Computed values

At the rVV10 level, quartz (silica) in P3_221 shows a volume of the unit cell (9 atoms) of 113.9 Å³.
According to DFT (r2SCAN), In6S7 in P21/m has a volume of the unit cell of 609.2 Å³ and a number of formula units Z of 2.
At the r2SCAN+rVV10 level, Al12C5S8 in I-4 shows a volume of the unit cell of 805.5 Å³ and a number of formula units Z of 2.
At the SevenNet-l3i5 (machine-learned potential) level, full-Heusler AlTaFe2 shows a volume of the unit cell of 206.0 Å³ and a number of formula units Z of 4.
According to PET-OMAD-S+D3(BJ) (machine-learned potential), RbKSe in P4_2/mmc has a volume of the unit cell (Z = 2) of 223.1 Å³.
According to DFT-PBEsol, Al2GaPAs2 in P1 has a volume of the unit cell (18 atoms) of 395.6 Å³ and a volume per atom of 21.98 Å³.
According to DFT (r2SCAN), thulium monosulfide in Fm-3m has a volume of the unit cell (Z = 4) of 170.1 Å³ and a volume per atom of 21.26 Å³.
According to hybrid DFT (HSE06), MgBeAsN3 in Cc has a volume of the unit cell (Z = 4) of 241.4 Å³.
According to r2SCAN+rVV10, Cs3ReCl8 in P63mc has a volume of the unit cell of 763.0 Å³ and a number of formula units Z of 2.
According to GFN1-xTB (tight binding), In4P3As in R-3m has a volume of the unit cell (hexagonal axes) of 476.1 Å³, a number of atoms in the cell of 24 and a volume per atom of 19.84 Å³.
According to DFT (r2SCAN), V5Fe4B2 in Cmmm has a volume of the unit cell of 248.4 Å³, a number of formula units Z of 2 and a volume per atom of 11.29 Å³.
At the r2SCAN+D3(BJ) level, Mg2SiO4 in Fd-3m shows a volume of the unit cell (Z = 8) of 518.3 Å³.
According to rigid-ion Morse (force field), scandium aluminate in R3c has a volume of the unit cell (hexagonal axes, Z = 6) of 301.2 Å³.
At the hybrid DFT (HSE06) level, LaV2Al20 in Fd-3m shows a volume of the unit cell of 3058 Å³ and a number of atoms in the cell of 184.
According to DFT-PBEsol, Cu2OSe in P-6m2 has a volume of the unit cell of 183.4 Å³ and a number of formula units Z of 3.
At the r2SCAN+SOC level, TiNbMo in Imma shows a volume of the unit cell of 212.1 Å³ and a number of formula units Z of 4.